First-principles data

strontium copper zinc germanide SrCuZnGe₂ [#119]
functional: GGA-PBEsol
E_f: -0.42 eV/atom

strontium cadmium cobalt fluoride SrCdCo₂F₈ [#65]
functional: r2SCAN+U
E_f: -2.79 eV/atom

ScZr intermetallic [#59]
functional: r²SCAN
E_f: 0.01 eV/atom

titanium gold carbide Ti₅Au₂C₃ [#166]
functional: r²SCAN
E_f: -0.80 eV/atom

Ti₂Fe₂Rh₂SiAl [#115]
functional: BEEF-vdW
E_f: -0.73 eV/atom

MgTl2Cl4 [C2/m]
functional: LDA
remark: doubtful: it includes the strain energy of another functional's geometry
E_f: -1.47 eV/atom

barium cobalt indium oxide BaCo₄InO₇ [#1]
functional: r2SCAN+U
E_f: -1.65 eV/atom

Ag₂GeS₃ [#44]
functional: r²SCAN
E_f: -0.27 eV/atom
experimental value: Ag2GeS3 (Cmc21): formation enthalpy -198 kJ/mol, or -0.342 eV/atom (298 K, EMF)

silver mercury indium telluride Ag₃Hg₂In₃Te₈ [#81]
functional: r2SCAN+rVV10
E_f: -0.28 eV/atom

cerium nickel oxide CeNiO₃ [#167]
functional: MS1
remark: not the ground state; doubtful: it includes the strain energy of another functional's geometry
E_f: -2.31 eV/atom

Ti₅Cu₇ intermetallic [#164]
functional: r²SCAN
remark: doubtful: it includes the strain energy of another functional's geometry
E_f: -0.04 eV/atom

PtNiCu2 [P4/mmm]
functional: GGA-PBEsol
E_f: -0.06 eV/atom

CaMn₃(P₂O₇)₂ [#14]
functional: r2SCAN+U
E_f: -2.61 eV/atom

Mo₂As₂P [#44], Imm2 site ordering, fraction of unlike pairs = 10%
functional: r²SCAN
E_f: -0.33 eV/atom

In₆PSb₃As₂ [#5]
functional: PET-MAD-S 1.6 (machine-learned potential)
E_f: -0.28 eV/atom

CaLa2ZrO6 [R-3]
functional: AM05
remark: doubtful: it includes the strain energy of another functional's geometry
E_f: -3.30 eV/atom